Q: What does r2SCAN with HSE06's shift give for melt-quenched amorphous Ge<sub>25</sub>Se<sub>22</sub>Si<sub>25</sub>Te<sub>28</sub> (remark: a learned potential made the glass; this method failed a lab check: Tauc gap, between like materials)?
A: The calculated Tauc gap is 0.988 eV.

Q: What does r2SCAN with HSE06's shift give for amorphous Si30Te70 oxide (remark: a learned potential made the glass)?
A: The calculated Tauc gap is 3.686 eV and the refractive index at 633 nm is 1.999.

Q: What does r2SCAN with HSE06's shift give for amorphous Zr90Ti10 oxide (remark: a learned potential made the glass)?
A: The calculated Tauc gap is 4.66 eV and the refractive index at 633 nm is 2.214.

Q: What does r2SCAN with HSE06's shift give for melt-quenched amorphous Hf<sub>0.31</sub>La<sub>0.24</sub>Sr<sub>0.24</sub>Al<sub>0.21</sub>O<sub>1.535</sub> (remark: a learned potential made the glass)?
A: The calculated Tauc gap is 5.425 eV and the refractive index at 633 nm is 1.914.

Task: estimate the r2SCAN with HSE06's shift result for melt-quenched amorphous SiCaO<sub>x</sub>N<sub>y</sub> (Si:Ca = 83:17, O:N = 39:61) (remark: a learned potential made the glass).
Answer: calculated Tauc gap 4.654 eV and refractive index at 633 nm 1.847

Task: estimate the r2SCAN with HSE06's shift result for melt-quenched amorphous Al<sub>0.77</sub>B<sub>0.15</sub>Na<sub>0.08</sub>O<sub>1.42</sub> (remark: a learned potential made the glass).
Answer: calculated Tauc gap 5.756 eV and refractive index at 633 nm 1.626

Task: estimate the r2SCAN with HSE06's shift result for melt-quenched amorphous Ba<sub>0.36</sub>Zr<sub>0.34</sub>Hf<sub>0.3</sub>O<sub>1.64</sub> (remark: a learned potential made the glass).
Answer: calculated Tauc gap 5.23 eV and refractive index at 633 nm 1.981

Task: estimate the r2SCAN with HSE06's shift result for melt-quenched amorphous Ge<sub>21</sub>S<sub>14</sub>Te<sub>65</sub> (remark: a learned potential made the glass; this method failed a lab check: Tauc gap, between like materials).
Answer: calculated Tauc gap 0.774 eV

Q: What does r2SCAN with HSE06's shift give for melt-quenched amorphous Zr<sub>0.75</sub>Al<sub>0.15</sub>Ta<sub>0.1</sub>O<sub>1.975</sub> (remark: a learned potential made the glass)?
A: The calculated Tauc gap is 5.124 eV and the refractive index at 633 nm is 2.107.

Q: What does r2SCAN with HSE06's shift give for amorphous Zr73Hf27 oxynitride with 26% N (remark: a learned potential made the glass)?
A: The calculated Tauc gap is 3.485 eV and the refractive index at 633 nm is 2.374.

Task: estimate the r2SCAN with HSE06's shift result for melt-quenched amorphous Hf<sub>0.89</sub>Si<sub>0.06</sub>Ta<sub>0.05</sub>O<sub>2.025</sub> (remark: a learned potential made the glass).
Answer: calculated Tauc gap 5.223 eV and refractive index at 633 nm 2.070

Q: What does r2SCAN with HSE06's shift give for melt-quenched amorphous Al<sub>0.7</sub>Si<sub>0.14</sub>Hf<sub>0.09</sub>Y<sub>0.07</sub>O<sub>1.615</sub> (remark: a learned potential made the glass)?
A: The calculated Tauc gap is 6.03 eV and the refractive index at 633 nm is 1.707.

Task: estimate the r2SCAN with HSE06's shift result for amorphous Si88B12 oxynitride with 85% N (remark: a learned potential made the glass).
Answer: calculated Tauc gap 4.432 eV and refractive index at 633 nm 1.956

Q: What does r2SCAN with HSE06's shift give for melt-quenched amorphous HfMgO<sub>x</sub>N<sub>y</sub> (Hf:Mg = 93:7, O:N = 77:23) (remark: a learned potential made the glass)?
A: The calculated Tauc gap is 3.786 eV and the refractive index at 633 nm is 2.248.

Q: What does r2SCAN with HSE06's shift give for melt-quenched amorphous Ge<sub>0.62</sub>Nb<sub>0.26</sub>Hf<sub>0.12</sub>O<sub>2.13</sub> (remark: a learned potential made the glass)?
A: The calculated Tauc gap is 4.674 eV and the refractive index at 633 nm is 1.840.

Task: estimate the r2SCAN with HSE06's shift result for melt-quenched amorphous Al<sub>0.4</sub>Si<sub>0.3</sub>Mg<sub>0.23</sub>P<sub>0.07</sub>O<sub>1.605</sub> (remark: a learned potential made the glass).
Answer: calculated Tauc gap 5.998 eV and refractive index at 633 nm 1.600

Q: What does r2SCAN with HSE06's shift give for melt-quenched amorphous Ge<sub>28</sub>Se<sub>39</sub>Te<sub>33</sub> (remark: a learned potential made the glass; this method failed a lab check: Tauc gap, between like materials)?
A: The calculated Tauc gap is 0.942 eV.

Task: estimate the r2SCAN with HSE06's shift result for melt-quenched amorphous HfAlYLaO<sub>x</sub>N<sub>y</sub> (Hf:Al:Y:La = 43:31:15:11, O:N = 76:24) (remark: a learned potential made the glass).
Answer: calculated Tauc gap 4.002 eV and refractive index at 633 nm 2.100

Q: What does r2SCAN with HSE06's shift give for amorphous As31Ge28Se25Te16 (remark: a learned potential made the glass; this method failed a lab check: Tauc gap, between like materials)?
A: The calculated Tauc gap is 0.809 eV.

Q: What does r2SCAN with HSE06's shift give for melt-quenched amorphous As<sub>28</sub>Ge<sub>31</sub>Se<sub>41</sub> (remark: a learned potential made the glass; this method failed a lab check: Tauc gap, between like materials)?
A: The calculated Tauc gap is 1.122 eV.

Task: estimate the r2SCAN with HSE06's shift result for melt-quenched amorphous Nb<sub>0.59</sub>Ti<sub>0.32</sub>Ge<sub>0.09</sub>O<sub>2.295</sub> (remark: a learned potential made the glass).
Answer: calculated Tauc gap 4.127 eV and refractive index at 633 nm 2.214

Task: estimate the r2SCAN with HSE06's shift result for melt-quenched amorphous Si<sub>0.56</sub>B<sub>0.32</sub>Mg<sub>0.12</sub>O<sub>1.72</sub> (remark: a learned potential made the glass).
Answer: calculated Tauc gap 7.231 eV and refractive index at 633 nm 1.502

Q: What does r2SCAN with HSE06's shift give for amorphous Si67B19Ba14 oxynitride with 58% N (remark: a learned potential made the glass)?
A: The calculated Tauc gap is 4.82 eV and the refractive index at 633 nm is 1.792.

Q: What does r2SCAN with HSE06's shift give for melt-quenched amorphous S<sub>10</sub>Se<sub>68</sub>Si<sub>22</sub> (remark: a learned potential made the glass; this method failed a lab check: Tauc gap, between like materials)?
A: The calculated Tauc gap is 1.882 eV.

Q: What does r2SCAN with HSE06's shift give for melt-quenched amorphous As<sub>17</sub>Ge<sub>20</sub>S<sub>48</sub>Si<sub>15</sub> (remark: a learned potential made the glass; this method failed a lab check: Tauc gap, between like materials)?
A: The calculated Tauc gap is 1.618 eV.

Task: estimate the r2SCAN with HSE06's shift result for amorphous Si56Li29Y15 oxide (remark: a learned potential made the glass).
Answer: calculated Tauc gap 6.571 eV and refractive index at 633 nm 1.610

Q: What does r2SCAN with HSE06's shift give for melt-quenched amorphous Al<sub>0.41</sub>Hf<sub>0.2</sub>Te<sub>0.39</sub>O<sub>1.795</sub> (remark: a learned potential made the glass)?
A: The calculated Tauc gap is 4.083 eV and the refractive index at 633 nm is 1.974.

Task: estimate the r2SCAN with HSE06's shift result for melt-quenched amorphous Si<sub>0.65</sub>B<sub>0.26</sub>Al<sub>0.09</sub>O<sub>1.825</sub> (remark: a learned potential made the glass).
Answer: calculated Tauc gap 7.664 eV and refractive index at 633 nm 1.461

Q: What does r2SCAN with HSE06's shift give for melt-quenched amorphous Sn<sub>0.53</sub>In<sub>0.28</sub>Hf<sub>0.19</sub>O<sub>1.86</sub> (remark: a learned potential made the glass)?
A: The calculated Tauc gap is 2.757 eV and the refractive index at 633 nm is 2.070.

Q: What does r2SCAN with HSE06's shift give for melt-quenched amorphous P<sub>8</sub>S<sub>12</sub>Sb<sub>55</sub>Se<sub>25</sub> (remark: a learned potential made the glass; this method failed a lab check: Tauc gap, between like materials)?
A: The calculated Tauc gap is 0.606 eV.

Q: What does r2SCAN with HSE06's shift give for melt-quenched amorphous Hf<sub>0.53</sub>Ta<sub>0.26</sub>Si<sub>0.12</sub>Ti<sub>0.09</sub>O<sub>2.13</sub> (remark: a learned potential made the glass)?
A: The calculated Tauc gap is 4.611 eV and the refractive index at 633 nm is 2.052.

Task: estimate the r2SCAN with HSE06's shift result for melt-quenched amorphous Se<sub>25</sub>Si<sub>38</sub>Te<sub>37</sub> (remark: a learned potential made the glass; this method failed a lab check: Tauc gap, between like materials).
Answer: calculated Tauc gap 1.620 eV